Computed values

amorphous Ti0.9Ta0.1O2.05 on InAlAs2 by r²SCAN with hybrid band edges (remark: a learned potential made the glass; this method failed its lab check) → ΔE_v (barrier for holes) 2.956 eV